Computed values

Task: estimate the r2SCAN+rVV10 result for amorphous ZTO (Sn:Zn = 56:44) (remark: a learned potential made the glass).
Answer: average O Born effective charge Z* -2.08 e, average Sn Born effective charge Z* 4.04 e and average Zn Born effective charge Z* 2.22 e

Q: What does r2SCAN+rVV10 give for amorphous Sb34In11Te55 (remark: a learned potential made the glass)?
A: The average In Born effective charge Z* is 3.07 e, the average Sb Born effective charge Z* is 2.61 e and the average Te Born effective charge Z* is -2.25 e.